DFT results

PrMg4Pd2 (P42/mnm) by DFT-r2SCAN => conventional cell volume (Z = 2) 295.0 Å³
KAgH3 (I4/mmm, No. 139) by DFT-HSE06 => conventional cell volume (20 atoms) 291.2 Å³